Within r2SCAN meta-GGA, La2Mg3N4 (P3m1) is found to have a cell volume V of 138.2 Å³, a number of atoms in the cell of 9 and a volume per atom of 15.35 Å³.
ZrPtGe (P6̄m2) was studied in DFT (PBEsol), where its cell volume V (3 atoms) equals 50.44 Å³ and its volume per atom equals 16.81 Å³.